{"formula": "LaPd2P2", "sg": "I4/mmm", "xc": "GGA-PBE", "unit cell volume (Z = 2) [Å³]": 178.0}
{"formula": "Nb5Pd2", "sg": "I4/mmm", "xc": "GGA-PBEsol", "unit cell volume [Å³]": 234.1, "number of formula units Z": 2, "volume per atom [Å³]": 16.72}
{"formula": "ScNbSb", "sg": "I4/mmm", "xc": "r²SCAN", "unit cell volume [Å³]": 254.4, "number of atoms in the cell": 12}
{"formula": "PaCu5", "sg": "F-43m", "xc": "r²SCAN", "unit cell volume (24 atoms) [Å³]": 340.6}
{"formula": "PtSi2", "sg": "Fm-3m", "xc": "HSE", "unit cell volume [Å³]": 189.8, "number of formula units Z": 4}
{"formula": "Zr3Co4Si4", "sg": "Immm", "xc": "MACE-MPA-0 (machine-learned potential)", "unit cell volume [Å³]": 314.3, "number of atoms in the cell": 22}
{"formula": "Cu2MnSnTeSe3", "sg": "Cm", "xc": "LDA", "unit cell volume [Å³]": 377.9, "number of atoms in the cell": 16}
{"formula": "LaPd2Ga3", "sg": "P6/mmm", "xc": "GGA-PBEsol", "unit cell volume [Å³]": 107.5, "number of formula units Z": 1, "volume per atom [Å³]": 17.92}
{"formula": "CoSbO4", "sg": "I4_1md", "xc": "r2SCAN+U", "unit cell volume [Å³]": 259.2, "number of formula units Z": 4}
{"formula": "YMo2Ga4", "sg": "I4/mmm", "xc": "r²SCAN", "unit cell volume (Z = 2) [Å³]": 234.8}
{"formula": "WGa", "sg": "Cmcm", "xc": "PET-MAD-S 1.6 (machine-learned potential)", "unit cell volume (Z = 4) [Å³]": 119.5}
{"formula": "Ni2GeSi", "sg": "Pmn2_1", "xc": "RPBE", "unit cell volume [Å³]": 106.2, "number of atoms in the cell": 8}